amorphous Hf$_{27.2}$Al$_{11.1}$O$_{43.2}$N$_{18.5}$; r²SCAN+rVV10 (remark: a learned potential made the glass); average Born effective charge of Al: 2.95 e; average Born effective charge of Hf: 4.81 e; average Born effective charge of N: -3.02 e; average Born effective charge of O: -2.49 e
amorphous Hf0.75Si0.25O0.8N0.8; r²SCAN+rVV10 (remark: a learned potential made the glass); average Born effective charge of Hf: 4.81 e; average Born effective charge of N: -3.04 e; average Born effective charge of O: -2.54 e; average Born effective charge of Si: 3.45 e
amorphous In78Al13Si9 oxide; r²SCAN+rVV10 (remark: a learned potential made the glass); average Born effective charge of Al: 2.75 e; average Born effective charge of In: 3.23 e; average Born effective charge of O: -2.06 e; average Born effective charge of Si: 3.30 e
amorphous Si72La28 oxide; r²SCAN+rVV10 (remark: a learned potential made the glass); average Born effective charge of La: 3.91 e; average Born effective charge of O: -1.85 e; average Born effective charge of Si: 3.26 e
amorphous germanium-antimony-tellurium-selenium (14 at.% Ge, 16 at.% Sb, 17 at.% Te and 53 at.% Se); r²SCAN+rVV10 (remark: a learned potential made the glass); average Born effective charge of Ge: 2.54 e; average Born effective charge of Sb: 3.04 e; average Born effective charge of Se: -1.59 e; average Born effective charge of Te: 0.04 e
amorphous Ba-doped ZrO$_{2}$ (14 cation % Ba); r²SCAN+rVV10 (remark: a learned potential made the glass); average Born effective charge of Ba: 2.89 e; average Born effective charge of O: -2.54 e; average Born effective charge of Zr: 5.01 e
amorphous Si61Al15Mg13B11 oxynitride with 46% N; r²SCAN+rVV10 (remark: a learned potential made the glass); average Born effective charge of Al: 2.71 e; average Born effective charge of B: 2.03 e; average Born effective charge of Mg: 2.08 e; average Born effective charge of N: -2.17 e; average Born effective charge of O: -1.87 e; average Born effective charge of Si: 3.18 e
amorphous Si$_{13.8}$B$_{12.7}$Y$_{10.8}$O$_{62.8}$; r²SCAN+rVV10 (remark: a learned potential made the glass); average Born effective charge of B: 2.23 e; average Born effective charge of O: -1.79 e; average Born effective charge of Si: 3.28 e; average Born effective charge of Y: 3.63 e
amorphous gallium-germanium-tellurium-selenium (19 at.% Ga, 25 at.% Ge, 10 at.% Te and 46 at.% Se); r²SCAN+rVV10 (remark: a learned potential made the glass); average Born effective charge of Ga: 2.62 e; average Born effective charge of Ge: 2.23 e; average Born effective charge of Se: -1.96 e; average Born effective charge of Te: -1.61 e
amorphous Hf$_{20.2}$Al$_{12.8}$Zr$_{2.5}$O$_{64.5}$; r²SCAN+rVV10 (remark: a learned potential made the glass); average Born effective charge of Al: 2.97 e; average Born effective charge of Hf: 4.82 e; average Born effective charge of O: -2.30 e; average Born effective charge of Zr: 4.95 e
amorphous Hf50La34Al16 oxynitride with 21% N; r²SCAN+rVV10 (remark: a learned potential made the glass); average Born effective charge of Al: 2.77 e; average Born effective charge of Hf: 4.59 e; average Born effective charge of La: 4.23 e; average Born effective charge of N: -3.00 e; average Born effective charge of O: -2.53 e
amorphous Si0.7Sr0.3O0.42N0.853; r²SCAN+rVV10 (remark: a learned potential made the glass); average Born effective charge of N: -2.34 e; average Born effective charge of O: -2.01 e; average Born effective charge of Si: 2.99 e; average Born effective charge of Sr: 2.48 e
amorphous Si$_{31.1}$Ba$_{2.2}$B$_{1.9}$La$_{1.9}$O$_{49.1}$N$_{13.9}$; r²SCAN+rVV10 (remark: a learned potential made the glass); average Born effective charge of B: 2.26 e; average Born effective charge of Ba: 2.64 e; average Born effective charge of La: 3.78 e; average Born effective charge of N: -2.08 e; average Born effective charge of O: -1.78 e; average Born effective charge of Si: 3.19 e